Q: What does r²SCAN give for BaPtSb (space group P-6m2)?
A: The cell volume V is 89.50 Å³ and the number of atoms in the cell is 3.

Task: estimate the PET-OMAD-S (machine-learned potential) result for Ti2SiGe (space group P2/m).
Answer: cell volume V (4 atoms) 59.18 Å³

Q: What does GGA-PBEsol give for Fe2Pt2Ni5 (space group C2/m)?
A: The unit cell volume (Z = 2) is 212.7 Å³.

Task: estimate the GGA-PBEsol result for CrMnAs2 (space group Pmc21).
Answer: conventional cell volume 110.4 Å³ and number of formula units Z 2

Q: What does SevenNet-0 (machine-learned potential) give for GeSiN2O (space group Cm)?
A: The cell volume V (10 atoms) is 133.0 Å³.

Task: estimate the GFN1-xTB (tight binding) result for SiSn (space group P-4m2).
Answer: cell volume V 216.3 Å³ and number of formula units Z 4

Q: What does PET-OMat-S (machine-learned potential) give for CdSnSbBi (space group R3m)?
A: The unit cell volume (hexagonal axes, 12 atoms) is 458.6 Å³.

Q: What does GGA-PBEsol give for RuCrCN (space group P6_3mc)?
A: The unit cell volume is 71.46 Å³ and the number of atoms in the cell is 8.

Q: What does r2SCAN+rVV10 give for Mn2RuTe6 (space group P-31m)?
A: The volume of the conventional unit cell (Z = 1) is 229.8 Å³.

Q: What does r2SCAN+rVV10 give for HfRu2Te6 (space group P21/c)?
A: The unit-cell volume (Z = 8) is 1823 Å³.

Q: What does r²SCAN give for LaNi6Ge4 (space group P-6m2)?
A: The volume of the unit cell (Z = 1) is 153.9 Å³.

Q: What does r2SCAN+U give for NaNiO2 (space group C2/c)?
A: The volume of the conventional unit cell (Z = 4) is 156.5 Å³.

Task: estimate the r²SCAN result for TiIrPdZn (space group I-4m2).
Answer: unit cell volume 114.5 Å³ and number of atoms in the cell 8

Task: estimate the LDA result for Ti3NbAl2C2 (space group P-6m2).
Answer: volume of the conventional unit cell 215.3 Å³ and number of formula units Z 2

Task: estimate the SevenNet-l3i5 (machine-learned potential) result for YCuO3 (space group R-3c).
Answer: volume of the unit cell (hexagonal axes) 328.9 Å³ and number of atoms in the cell 30

Task: estimate the LDA result for osbornite (TiN).
Answer: cell volume 72.61 Å³, number of atoms in the cell 8 and volume per atom 9.076 Å³

Task: estimate the r²SCAN result for MgCoB4 (space group Pbam).
Answer: unit-cell volume 201.1 Å³ and number of formula units Z 4

Task: estimate the GGA-PBE result for Pt2GePb (space group Pmn2_1).
Answer: volume of the conventional unit cell (8 atoms) 155.7 Å³ and volume per atom 19.47 Å³

Q: What does LDA give for YCl (space group R-3m)?
A: The cell volume (hexagonal axes, 12 atoms) is 309.0 Å³ and the volume per atom is 25.75 Å³.

Task: estimate the r²SCAN result for La3MgIr2 (space group Ibam).
Answer: cell volume 676.8 Å³ and number of formula units Z 4

Q: What does r²SCAN give for NaCuC2 (space group P4/mmm)?
A: The conventional cell volume (4 atoms) is 68.19 Å³.

Q: What does r²SCAN give for PdCoNiSi6 (space group Imm2)?
A: The unit cell volume is 245.7 Å³, the number of atoms in the cell is 18 and the volume per atom is 13.65 Å³.

Task: estimate the rVV10 result for K2CdZnBi2 (space group P-6m2).
Answer: cell volume 216.8 Å³, number of formula units Z 1 and volume per atom 36.14 Å³

Q: What does r2SCAN+rVV10 give for Mg3Zn3Te5Se (space group Cm)?
A: The conventional cell volume (24 atoms) is 697.4 Å³ and the volume per atom is 29.06 Å³.